Calculated properties

* Al₀.₅₃B₀.₃₉Li₀.₀₈Ox glass: r²SCAN with HSE06's shift (remark: a learned potential made the glass) calculated optical band gap (Tauc) 6.511 eV, n at 633 nm 1.594
* Mg₂CoRh₉ (P4/mmm): DFT (r2SCAN) magnetization M 0.0 μ_B/atom
* Ba₄Se₃ (R-3m): r²SCAN+rVV10 single-crystal elastic constant C11 46.7 GPa, single-crystal elastic constant C12 18.7 GPa, single-crystal elastic constant C13 17.7 GPa, single-crystal elastic constant C33 47.0 GPa, single-crystal elastic constant C44 5.7 GPa, single-crystal elastic constant C14 -0.7 GPa
* Ca₂Co₂CP₂ (C2/m): DFT (r2SCAN) plasma energy 2.71 eV, Fermi velocity vF (rms) 3.47 ×10⁵ m/s, product of resistivity and mean free path 25.2 ×10⁻¹⁶ Ω m², min. plasma freq. 1.50 eV, largest principal plasma frequency 3.72 eV, resistivity–mean free path product along the best axis 14.2 ×10⁻¹⁶ Ω m²
* K2NaAsCl6 (R-3): r²SCAN + spin-orbit coupling magnitude of the valence-band spin splitting 0.00 meV, valence-band linear Rashba/Dresselhaus spin-splitting coefficient 0.00 eV Å, CB spin splitting 0.00 meV, k-linear conduction-band spin-splitting coefficient 0.00 eV Å
* hafnium(0001) grown on antimony(0001): r²SCAN+rVV10 work of separation per unit area 1.78 J/m², shortest interfacial contact distance 2.77 Å, ΔΦ (film relative to the substrate) 0.379 eV
* Hf3MoRu2 (P4/mmm): hybrid DFT (HSE06) atomic volume 17 Å³ per atom
* FePdTeO6 (P42nm), (100) surface, ending in O over 2 O: DFT (r2SCAN) outward displacement of the outermost O atoms relative to the slab centre 0.06 Å
* scandium arsenide (100) grown on mercuric fluoride (110), coincidence cell 2: r²SCAN+rVV10 shortest interfacial contact distance 2.01 Å, interface dipole -1.24 eV
* TiSi₂O₆ (Pbca): DFT (r2SCAN) NN Si–O separation 1.60 Å, NN Ti–O separation 1.82 Å
* Ba₂AsTe₅ (Cm): r²SCAN+rVV10 5s orbital population per Te atom (occupied states) 1.9, tellurium 5s band centre (filled states only, Fermi level at zero) -11.06 eV, 5p orbital population per Te atom (occupied states) 4.6, tellurium 5p band centre (filled states only, Fermi level at zero) -2.61 eV
* monoclinic SiAs (C2/m), interstitial H: hybrid DFT (HSE06) ε(+1/−1) − Ev 0.83 eV, Ec − ε(+1/−1) 0.69 eV